First-principles data

Task: estimate the r²SCAN result for YGe2 (Cmmm).
Answer: plasma frequency ωp 4.82 eV, root mean square (RMS) electron velocity on the Fermi surface 7.01 ×10⁵ m/s, ρ0 × λ 16.4 ×10⁻¹⁶ Ω m², ħω_p,min 2.57 eV, ωp,max 5.65 eV and product of bulk resistivity and mean free path (ρ0λ) along the optimal axis 12.3 ×10⁻¹⁶ Ω m²

Task: estimate the r²SCAN result for Ti5Ta2Mo5 (C2/m).
Answer: plasma frequency ωp 3.96 eV, root mean square (RMS) electron velocity on the Fermi surface 2.78 ×10⁵ m/s, ρ0 × λ 9.65 ×10⁻¹⁶ Ω m², ħω_p,min 2.94 eV, ωp,max 5.13 eV and product of bulk resistivity and mean free path (ρ0λ) along the optimal axis 5.91 ×10⁻¹⁶ Ω m²

Q: What does r²SCAN give for Sc4Ni3 (C2/m)?
A: The plasma frequency ωp is 3.23 eV, the root mean square (RMS) electron velocity on the Fermi surface is 3.44 ×10⁵ m/s, the ρ0 × λ is 17.0 ×10⁻¹⁶ Ω m², the ħω_p,min is 2.92 eV, the ωp,max is 3.52 eV and the product of bulk resistivity and mean free path (ρ0λ) along the optimal axis is 14.8 ×10⁻¹⁶ Ω m².

Task: estimate the r²SCAN result for CePS (Pnma).
Answer: plasma frequency ωp 0.57 eV, root mean square (RMS) electron velocity on the Fermi surface 1.37 ×10⁵ m/s, ρ0 × λ 305 ×10⁻¹⁶ Ω m², ħω_p,min 0.45 eV, ωp,max 0.66 eV and product of bulk resistivity and mean free path (ρ0λ) along the optimal axis 177 ×10⁻¹⁶ Ω m²